Calculated properties

compound; space group; theory; magnetic moment [Bohr magnetons per atom]
GdRhPb; P-62m; DFT (r2SCAN); 0.00